DFT results

Q: What does r²SCAN+SOC give for electrons in Ti2NiRuSb2 (I-42d) (remark: The undoped crystal's own electrons and holes change the coefficient by 10 μV/K or more up to 10¹⁹ per cm³ at 600 K and up to 10²⁰ at 900 K, and the second set's often at heavier doping and lower temperature too. Those values hang on the gap, and on giving electrons and holes the same relaxation time. HSE06 gives these bands a gap of 0.75 eV)?
A: The Seebeck coefficient α for a doping density of 1e+18/cm³ at 900 K is -29 uV/K, the Seebeck coefficient α for a doping density of 1e+19/cm³ at 900 K is -141 uV/K, the Seebeck coefficient α for a doping density of 1e+20/cm³ at 900 K is -297 uV/K and the Seebeck coefficient α for a doping density of 1e+21/cm³ at 900 K is -137 uV/K.

Task: estimate the r²SCAN with HSE06 band edges result for Li_Mg in rocksaline MgMoN2 (remark: Its formation energy is below zero at every Fermi level, so either the crystal takes up this defect in bulk, or a competing phase that would limit it isn't listed).
Answer: trap level E_t − E_v (1-/0) 0.03 eV and trap depth E_c − E_t (1-/0) 1.22 eV

Q: What does r²SCAN+rVV10 give for P-4m2 Si3Ge(210) [diamond structure (310)] on P21/c As2S3(010)?
A: The interfacial work of separation is 0.966 J/m2, the minimum interfacial distance is 2.14 angstrom and the dipole potential step across the interface is 0.0129 eV.

Q: What does r²SCAN+rVV10 shifted to the HSE06 gap give for cadmium indium selenide (I-42m)?
A: The long-wavelength refractive index is 2.58, the high-frequency dielectric constant ε_∞ is 6.68, the n(589 nm) is 2.87, the birefringence in the long-wavelength limit is 0.015, the birefringence at a wavelength of 589 nm is 0.083 and the lowest photon energy with direct absorption coefficient α_dir ≥ 1 μm⁻¹ is 1.78 eV.